{"formula": "monoclinic SrHfV2O8", "sg": "C2/m", "xc": "r²SCAN", "electron Frohlich coupling": 4.22, "electron polaron binding [meV]": 227, "electron polaron mass [m_e]": 4.4, "hole Frohlich coupling": 5.89, "mean longitudinal polar phonon [meV]": 50}
{"formula": "K2NiF4-type Rb2CdCl4", "case": "(001)-oriented surface, Cl-terminated, with Rb beneath", "xc": "r2SCAN+rVV10", "tensile surface stress averaged over directions [N/m]": 0.1}
{"formula": "orthorhombic BaMgHgF6", "sg": "Imma", "xc": "r²SCAN", "field gradient Vzz (Ba) [×10²¹ V/m²]": -15.0, "field gradient's asymmetry (Ba)": 0.21, "quadrupole coupling size (Ba) [MHz]": 85.9, "highest NQR line (Ba) [MHz]": 43.3, "field gradient Vzz (Mg) [×10²¹ V/m²]": 0.90, "field gradient's asymmetry (Mg)": 0.45}
{"formula": "monoclinic Bi2SnS4", "sg": "C2/m", "xc": "r2SCAN+rVV10", "distance to the next valence band [eV]": 1.02}
{"formula": "tetragonal Li2(BF4)F", "sg": "I4_1/amd", "case": "electrons", "xc": "HSE06 + spin-orbit coupling", "Seebeck coefficient at 300 K (doping 1e+18 per cm³) [μV/K]": -449, "Seebeck coefficient at 300 K (doping 1e+19 per cm³) [μV/K]": -256, "Seebeck coefficient at 300 K (doping 1e+20 per cm³) [μV/K]": -93, "Seebeck coefficient at 300 K (doping 1e+21 per cm³) [μV/K]": -22}
{"formula": "HfSiO4", "sg": "I41/amd", "case": "interstitial Al", "xc": "DD-RSH-CAM", "mean phonon energy (hole capture at charge 0) [meV]": 77, "emission peak if radiative (hole capture at charge 0) [eV]": 6.24}
{"formula": "orthorhombic La3Pd2Al9", "sg": "Immm", "xc": "r²SCAN", "remark": "metallic, and in good metals electrons carry most of the heat", "bulk over shear modulus": 1.54, "longitudinal sound speed [km/s]": 5.42, "transverse sound speed [km/s]": 3.20, "mean sound speed [km/s]": 3.54, "Debye temperature [K]": 386, "minimum lattice thermal conductivity [W/(m K)]": 0.88}
{"formula": "HfNBr", "sg": "Pmmn", "xc": "r2SCAN+rVV10", "rms displacement along one axis at 0 K (Hf) [Å]": 0.029, "rms displacement along one axis at 0 K (N) [Å]": 0.050, "rms displacement along one axis at 0 K (Br) [Å]": 0.049}
{"formula": "Heusler FeCo2Ge", "sg": "Fm-3m", "case": "+1.6% uniaxial strain along [111]", "xc": "MACE-MPA-0 (machine-learned potential)", "energy relative to the unstrained cell [meV/atom]": 3.032, "uniaxial stress, positive in tension [GPa]": 5.036}
{"formula": "CaNi6B4", "sg": "P-3m1", "xc": "r²SCAN", "unscreened plasma energy of free electrons [eV]": 3.26, "least unscreened plasma energy over polarisations [eV]": 3.19, "lowest plasmon [eV]": 10.32, "plasmonic quality −ε1/ε2 at 633 nm": 0.05, "sunlight absorbed by an opaque piece [%]": 46, "daylight through a 10 nm film [%]": 35}
{"formula": "monoclinic Y5Co", "sg": "C2/m", "xc": "r²SCAN", "resistivity times mean free path along worst axis [×10⁻¹⁶ Ω m²]": 96.1}
{"formula": "tetragonal MnAl2Te4", "sg": "I-42m", "xc": "r2SCAN+rVV10 and PBEsol+U", "elastic constant (C11) [GPa]": 52.9, "elastic constant (C12) [GPa]": 36.4, "elastic constant (C13) [GPa]": 23.3, "elastic constant (C33) [GPa]": 45.6, "elastic constant (C44) [GPa]": 20.4, "elastic constant (C66) [GPa]": 32.9}
{"formula": "In4Ga3AlSb8", "sg": "Pm", "case": "Zn substituting for Ga (site 1 of 3), 1 in 6", "xc": "BEEF-vdW", "remark": "doubtful: it includes the strain energy of another functional's geometry", "substitution energy [eV]": 0.29}
{"formula": "LiZn13", "sg": "Fm-3c", "xc": "r²SCAN", "energy of formation [eV/atom]": -0.07}
{"formula": "fcc Ni(110) with a tetragonal LaOF(100) overlayer", "xc": "r2SCAN+rVV10", "remark": "this method missed its lab check", "static permittivity of the film along the normal": 15.0}
{"formula": "monoclinic La2Y3Pd2", "sg": "C2/m", "case": "(20-1)-oriented surface, terminated by half a layer of La, with La beneath and, on the other side, terminated by half a layer of La, with Y beneath", "xc": "r²SCAN", "mean surface energy [J/m²]": 0.95, "mean tensile surface stress averaged over directions [N/m]": 0.2}
{"formula": "SrLa2SnO6", "sg": "R3", "xc": "QSGW", "computed band gap [eV]": 6.29}
{"formula": "rhombohedral BS", "sg": "R-3m", "xc": "r2SCAN+rVV10", "exfoliation energy [meV/Å²]": 18.2, "exfoliation energy [meV/atom]": 37, "layer ionisation energy [eV]": 6.13, "layer electron affinity [eV]": 2.88}
{"formula": "hexagonal Sc4InSbN2", "sg": "P-6m2", "xc": "r²SCAN", "width of hyperbolic range [eV]": 0.00, "mean interband ε2 from 800 to 2500 nm": 39}
{"formula": "Cs2NiP2S6", "sg": "P21/c", "case": "Rb substituting for Cs, 1 in 8", "xc": "r²SCAN", "net spin moment of the cell [μB]": 8, "largest spin moment on one atom [μB]": 1.454}
{"formula": "monoclinic AgCoF5", "sg": "C2/m", "xc": "r2SCAN+U", "field gradient Vzz (Ag) [×10²¹ V/m²]": -15.8, "field gradient's asymmetry (Ag)": 0.02, "field gradient Vzz (Co) [×10²¹ V/m²]": 19.5, "field gradient's asymmetry (Co)": 0.02, "quadrupole coupling size (Co) [MHz]": 198, "highest NQR line (Co) [MHz]": 42.4}
{"formula": "monoclinic CsLiYBr5", "sg": "C2/c", "xc": "r2SCAN+rVV10", "electron density of states mass [m_e]": 2.8, "effective density of conduction states at 300 K [per cm³]": 1.2e+20, "distance to the next conduction band [eV]": 0.10, "hole mass [m_e]": 7.6, "hole density of states mass [m_e]": 11, "effective density of valence states at 300 K [per cm³]": 9.4e+20}
{"formula": "Au(O2)F", "sg": "C2221", "xc": "r2SCAN+rVV10 shifted to the HSE06 gap", "computed onset above band gap [eV]": 0.39, "onset of direct absorption at 10 per μm [eV]": 2.38, "direct absorption at 589 nm [per μm]": 0.00, "efficiency of an ideal solar cell 0.5 μm thick by direct absorption [%]": 13.6}
{"formula": "orthorhombic Sc2Hf2TaSi3", "sg": "Cmcm", "xc": "PBEsol", "energy of formation [eV/atom]": -0.71}
{"formula": "orthorhombic La2AgSi3", "sg": "Fmmm", "xc": "r²SCAN", "elastic constant (C11) [GPa]": 188, "elastic constant (C12) [GPa]": 51.8, "elastic constant (C13) [GPa]": 54.9, "elastic constant (C22) [GPa]": 125, "elastic constant (C23) [GPa]": 49.6, "elastic constant (C33) [GPa]": 190}
{"formula": "orthorhombic Ba3Ga2Al3", "sg": "Cmcm", "xc": "r²SCAN", "unscreened plasma energy of free electrons [eV]": 2.47, "least unscreened plasma energy over polarisations [eV]": 1.62, "lowest plasmon [eV]": 10.35, "sunlight absorbed by an opaque piece [%]": 51, "daylight through a 10 nm film [%]": 26, "width of hyperbolic range [eV]": 0.00}
{"formula": "monoclinic Ag2CuF4", "sg": "C2/m", "xc": "r²SCAN", "shear modulus [GPa]": 13.3, "Young's modulus [GPa]": 37.6, "Poisson ratio": 0.41, "density [g/cm³]": 6.55, "hydrostatic bulk modulus [GPa]": 52.6, "universal anisotropy index": 7.0}
{"formula": "tetradymite-type Bi2Te2Se", "sg": "R-3m", "case": "Bi 4f7/2 core level", "xc": "HSE06", "binding energy from the valence band top [eV]": 156.15}
{"formula": "tetragonal LaSbTe", "sg": "P4/nmm", "case": "(100)-oriented surface, terminated by half a layer of LaSbTe, with LaSbTe beneath", "xc": "r2SCAN+rVV10", "surface energy [J/m2]": 0.97}
{"formula": "tetragonal TiCr5Ga2", "sg": "P-4m2", "case": "uniaxially strained by +1.5% along [100]", "xc": "PBEsol", "density of states within about 0.2 eV of the Fermi level [states/eV per atom]": 0.784, "energy relative to the unstrained cell [meV/atom]": 2.487, "uniaxial stress, positive in tension [GPa]": 4.381}
{"formula": "hexagonal Li10AuN3", "sg": "P-6m2", "xc": "r2SCAN shifted to the HSE06 gap", "refractive index at long wavelengths": 2.92, "electronic permittivity": 8.52, "refractive index at 589 nm": 3.03, "birefringence at long wavelengths": 0.326, "birefringence at 589 nm": 0.539, "onset of direct absorption at 1 per μm [eV]": 1.09}
{"formula": "TiRuO4", "sg": "P-421m", "xc": "r2SCAN+U", "computed band gap [eV]": 0.23}